| formula | space group | method | mean surface energy of the equilibrium shape [J/m²] | share of the equilibrium shape on its main form of face [%] | flatness of the equilibrium shape | elongation of the equilibrium shape | sphericity of the equilibrium shape | formation energy of a 5 nm particle [eV per atom] |
|---|---|---|---|---|---|---|---|---|
| platinum(II) sulfide (PtS) | No. 131 | DFT-r2SCAN | 0.98 | 83 | 1 | 1.12 | 0.89 | -0.392 |